formula  symmetry  system  functional  result
monoclinic Mo3VFeMgO14  P21  -  r2SCAN+U  electron density-of-states effective mass 10 m0; effective density of states at the conduction band edge at 300 K 8.4e+20 cm⁻³; energy separation to the next conduction band of the same spin 0.06 eV; valence-band hole effective mass 24 m0; valence-band density-of-states effective mass 9.5 m0; effective valence band density of states (300 K) 7.3e+20 cm⁻³
orthorhombic MgGaO4B  Pnma  (210) slab  band alignment in G0W0 (on r2SCAN's bands)  IP (G0W0, most stable surface) 8.56 eV; electron affinity χ of the lowest-energy surface from G_0W_0 1.96 eV